Pb$_{3}$Bi$_{2}$Te$_{6}$ (Cmcm) | r²SCAN+rVV10 | lowest optical vibration: -18 cm⁻¹ | highest vibration at Γ, with the longitudinal shift: 143 cm⁻¹